r2SCAN meta-GGA run on RbPuOsO6 [#74] finished: V/N = 16.4 A^3/atom
r2SCAN meta-GGA run on Ni2ZrSnO6 [R3], spins ferromagnetic finished: V/N = 11.2 A^3/atom
GAM run on CaAgBi [P-6m2] (remark: doubtful: it relaxed to a cell whose proportions differ from the given one's by over 8%) finished: V/N = 29.0 A^3/atom
DFT (PBEsol) run on AuLi2 [#141] finished: V/N = 15.0 A^3/atom
DFT (PBEsol) run on Ta2Ir5RuGe4 [#139] finished: V/N = 14.5 A^3/atom
PET-MAD-S 1.6 (machine-learned potential) run on LuScIn2 [#123] finished: V/N = 23.5 A^3/atom
r2SCAN meta-GGA run on NbMoAuAl5 [Pmm2] finished: V/N = 15.6 A^3/atom
r2SCAN meta-GGA run on Ni3Cu13 [#38] finished: V/N = 11.2 A^3/atom